Calculated properties

At the r2SCAN meta-GGA level, Au on amorphous Al2O3 (remark: a learned potential made the glass) shows a vacuum work function of the separated metal slab of 5.14 eV and a W_sep (unrelaxed) of 0.398 J m-2.
At the r2SCAN meta-GGA level, a W₃Si/ZrO₂ stack (remark: a learned potential made the glass) shows a vacuum work function of the separated metal slab of 4.361 eV and a W_sep (unrelaxed) of 2.220 J m-2.
At the r2SCAN meta-GGA level, CdSr on amorphous Al2O3 (remark: a learned potential made the glass) shows a vacuum work function of the separated metal slab of 2.621 eV and a W_sep (unrelaxed) of 2.099 J m-2.
According to r2SCAN meta-GGA, crystalline Nb3MoC4 on amorphous ZrO2 with 2 O/nm² between them (remark: a learned potential made the glass) has a vacuum work function of the separated metal slab of 5.489 eV and a W_sep (unrelaxed) of 3.343 J m-2.